At the DFT (r2SCAN) level, orthorhombic Pd3AgHg2 (space group Cmmm, no. 65) shows a principal EFG component Vzz at the Ag site of -2.00 ×10²¹ V/m² and an asymmetry parameter of the electric field gradient at Ag of 0.53. At the DFT (r2SCAN) level, tetragonal YSc2AlO (space group P4/mmm, no. 123) shows a principal EFG component Vzz at the Y site of -1.43 ×10²¹ V/m², an asymmetry parameter of the electric field gradient at Y of 0.00, a principal EFG component Vzz at the Sc site of -2.95 ×10²¹ V/m², an asymmetry parameter of the electric field gradient at Sc of 0.12, a magnitude of e²qQ/h at the Sc site of 15.7 MHz and a maximum scandium nuclear quadrupole resonance (NQR) frequency of 3.35 MHz. According to DFT (r2SCAN), tetragonal Pt3Si (space group P4/mbm, no. 127) has an ε2 at 0.5 eV excluding the intraband (Drude) term of 35, an ε2 at 0.75 eV excluding the intraband (Drude) term of 42, an ε2 at 1 eV excluding the intraband (Drude) term of 45, an ε2 at 1.25 eV excluding the intraband (Drude) term of 42, an ε2 at 1.5 eV excluding the intraband (Drude) term of 40 and an ε2 at 2 eV excluding the intraband (Drude) term of 28. According to DFT (r2SCAN), B2SO6 (space group Ibam) (at 300 K) has an upper cut-off frequency enclosing 50% of the integrated spectral thermal conductivity κ(ω) of 113 1/cm and an upper cut-off frequency enclosing 90% of the integrated spectral thermal conductivity κ(ω) of 328 1/cm. At the r2SCAN+SOC level, yttrium-site lanthanum in tetragonal CaYPd5Si2 (space group P4/mmm, no. 123) (substitution level 1/4) shows a DOS near EF (about ±0.4 eV) of 0.461 states/eV per atom. According to DFT (r2SCAN), rhombohedral ZrNb3C4 (space group R-3m, no. 166) has a σ_abs/V for a small spherical nanoparticle in water at λ = 400–700 nm of 17 μm²/μm³ and a σ_abs/V for a small spherical nanoparticle in water at λ = 700–1350 nm of 8.0 μm²/μm³. At the r2SCAN+rVV10 level, orthorhombic KCdSb (space group Pnma, no. 62) shows an occupation n_3p per K atom of 6.0, a K 3p-band center vs. VBM (occupied states) of -14.75 eV, an occupation n_4d per Cd atom of 10, a Cd 4d-band center vs. VBM (occupied states) of -8.94 eV, an occupation n_5s per Sb atom of 1.8 and a Sb 5s-band center vs. VBM (occupied states) of -8.94 eV. At the r2SCAN+U level, monoclinic Bi2NiRuO6 (space group P2_1/c, no. 14) shows a splitting between the top valence band and the next same-spin band of 0.00 eV. According to RS-DDH, Ba2PtSe (space group P4/mmm) has a calculated direct band gap of 1.886 eV. According to r2SCAN+rVV10, monoclinic Bi4Te5Se (space group C2/m, no. 12) has a bulk modulus K of 31 GPa. At the DFT (r2SCAN) level, monoclinic K3Yb(PO4)2 (space group C2/m, no. 12) shows a depth of the other spin channel's band edge below the valence band maximum of 0.23 eV and an E_CBM(opposite spin) − E_CBM of 4.60 eV. At the DFT (r2SCAN) level, orthorhombic LaO(O2) (space group Cmcm, no. 63) shows an E above hull of 59 meV/atom, a cohesive energy per atom of 5.42 eV/atom and a theoretical density of 5.76 g cm⁻³. According to DFT (r2SCAN), La2YAg2 (space group P21/m) has a calculated Eg of 0.00 eV. At the r2SCAN with HSE06 band edges level, F on O's site in YScO3 (space group Ibca) (site 16f at 0.11 0.15 0.87) shows a ZPL position for hole capture by a center of charge 0 of 4.60 eV, a lattice relaxation energy for hole capture by the 0 charge state of 1.20 eV, an average vibrational quantum for hole capture by a center of charge 0 of 53 meV, a lower bound on the electron–phonon coupling strength (Huang–Rhys S) for hole capture at defect charge 0 of 22.5, a classical energy barrier for hole capture by multiphonon emission at charge 0 of 2.40 eV and a PL peak position for radiative hole capture by the 0 charge state of 3.40 eV. According to hybrid DFT (HSE06), Sr4CoHfO8 (space group Cmmm) has a calculated min. direct gap of 2.92 eV and a calculated band gap in the presence of spin-orbit coupling of 2.90 eV. At the DFT (r2SCAN) level, a (22-1) slab of monoclinic Ba(O2)3 (space group C2/c, no. 15) (top layer O, then a half-occupied layer of O, a half-occupied layer of O and BaO, from the bulk band edges) shows a surface ionisation energy of 4.85 eV.